Computed values

r²SCAN+rVV10 run on NaSbSr (#189) finished: modulus of elasticity in shear = 24.7 GPa, E-modulus = 59.2 GPa, Poisson's ratio = 0.20, crystallographic density Dx = 4.09 g/cc, bulk modulus (K) = 32.4 GPa, universal anisotropic index = 0.09
r²SCAN run on bcc Fe (Im-3m) finished: modulus of elasticity in shear = 67.0 GPa, E-modulus = 178 GPa, Poisson's ratio = 0.33, crystallographic density Dx = 7.87 g/cc, bulk modulus (K) = 174 GPa, universal anisotropic index = 1.4 [experiment: shear modulus 82 GPa (polycrystal, electrolytic), Young's modulus 211 GPa (ferrite (bcc), 293 K, dynamic technique), Poisson's ratio 0.28 (α, 293 K), density 7.86 g/cm³ (bc cubic, 293 K), bulk modulus 169.8 GPa (293 K, soft)]
r²SCAN+rVV10 run on Al2GaTe3 (#12) finished: modulus of elasticity in shear = 13.6 GPa, E-modulus = 34.0 GPa, Poisson's ratio = 0.25, crystallographic density Dx = 4.50 g/cc, bulk modulus (K) = 18.6 GPa, universal anisotropic index = 2.8
r²SCAN run on BaO11P2Ta2 (#166) finished: modulus of elasticity in shear = 55.2 GPa, E-modulus = 137 GPa, Poisson's ratio = 0.24, crystallographic density Dx = 5.20 g/cc, bulk modulus (K) = 80.4 GPa, universal anisotropic index = 0.90